Calculated properties

NaRb2TlF6 in R-3 was studied in r²SCAN, where its cell volume (hexagonal axes) equals 510.0 Å³ and its number of atoms in the cell equals 30.
Within r²SCAN, monoclinic CdBiSr2O6 in P21/c, monoclinic is found to have a volume of the conventional unit cell (Z = 2) of 292.0 Å³ and a volume per atom of 14.60 Å³.
monoclinic calcium metavanadate in C2/m, monoclinic was studied in r²SCAN, where its volume of the unit cell equals 255.1 Å³ and its number of atoms in the cell equals 18.
rhombohedral silver thiogallate in R-3m, rhombohedral was studied in SCAN0, where its volume of the conventional unit cell (hexagonal axes, 12 atoms) equals 240.1 Å³.
AlSiGeNbO8 in I-4m2 was studied in MACE-MPA-0 (machine-learned potential), where its unit-cell volume equals 252.5 Å³, its number of atoms in the cell equals 24 and its volume per atom equals 10.52 Å³.
orthorhombic ZnGeSe3 in P2221, orthorhombic was studied in r²SCAN, where its unit cell volume equals 506.8 Å³, its number of formula units Z equals 4 and its volume per atom equals 25.34 Å³.
monoclinic Cu6Ni in C2/m, monoclinic was studied in GGA-PBEsol, where its unit cell volume equals 156.0 Å³ and its number of formula units Z equals 2.
Within HSE, Mg2LaAs2 in P-3m1 is found to have a volume of the conventional unit cell of 120.0 Å³ and a number of formula units Z of 1.
Within r2SCAN+rVV10, BaCaBiI in R-3m is found to have a unit cell volume (hexagonal axes, Z = 6) of 1029 Å³.
tetragonal PdMoHf2 in P4/mmm, tetragonal was studied in GGA-PBEsol, where its unit-cell volume (4 atoms) equals 70.54 Å³.
Within LDA, α-cristobalite SiO2 in P41212 is found to have a volume of the conventional unit cell of 151.6 Å³ and a number of atoms in the cell of 12.
Within r2SCAN0, L12 Pt3Er is found to have a volume of the unit cell (4 atoms) of 66.12 Å³.
Within Tersoff (force field), 4H-germanium is found to have a unit cell volume of 180.9 Å³ and a number of atoms in the cell of 8.
Within HSE12, tetragonal Cu2AuY3 in P4/mmm, tetragonal is found to have a cell volume V of 132.2 Å³ and a number of atoms in the cell of 6.
Within r2SCAN+rVV10, monoclinic Pt2VMoSe8 in P2/m, monoclinic is found to have a conventional cell volume of 255.9 Å³ and a number of atoms in the cell of 12.
cubic K3Ba in Fm-3m, cubic was studied in PW91, where its unit cell volume equals 1128 Å³ and its number of formula units Z equals 4.
WMo in Cmme was studied in EAM (force field), where its volume of the unit cell equals 126.2 Å³ and its number of formula units Z equals 4.
Within EAM (force field), tetrataenite (FeNi) is found to have a volume of the unit cell of 22.67 Å³ and a number of formula units Z of 1.
Within r²SCAN, tetragonal LaB2C2 in I4/mcm, tetragonal is found to have a unit-cell volume (20 atoms) of 232.6 Å³.
Within MACE-MPA-0 (machine-learned potential), cubic K3NaS2 in Fd-3m, cubic is found to have a cell volume of 2984 Å³ and a number of atoms in the cell of 96.
Within r²SCAN, tetragonal Al3Y5C4 in P4/mbm, tetragonal is found to have a unit-cell volume (Z = 2) of 417.8 Å³.
Within PET-OMat-S (machine-learned potential), trigonal Zn6SeS5 in P31m, trigonal is found to have a cell volume of 249.1 Å³, a number of formula units Z of 1 and a volume per atom of 20.75 Å³.
Within r²SCAN, rock-salt TiC in Fm-3m is found to have a unit-cell volume (8 atoms) of 81.05 Å³.
Within r²SCAN, triclinic Nb3AlO6 in P1, triclinic is found to have a conventional cell volume (20 atoms) of 240.6 Å³.